Compound & Space group & Theory & Result \\
\hline
Zr$_2$Pd$_2$P$_3$ & C2/m & r2SCAN meta-GGA & unit cell volume 470.1 Å³; number of formula units Z 4 \\
Sr$_2$FeCuO$_6$ & Fm-3m & DFT (PBEsol) & cell volume V 441.2 Å³; number of formula units Z 4 \\
Ga$_2$InBi$_3$ & P-3m1 & PET-OMat-S (machine-learned potential) & unit cell volume 170.9 Å³; number of atoms in the cell 6 \\
BaSc$_4$SnSbTe$_4$ & P2/m & r2SCAN meta-GGA & unit cell volume 351.8 Å³; number of formula units Z 1 \\